- Ta2VRh in P4/mmm: r2SCAN meta-GGA Ta-5d N(E_F) per eV per Ta atom 0.58, V-3d N(E_F) per eV per V atom 0.97, Rh-4d N(E_F) per eV per Rh atom 0.60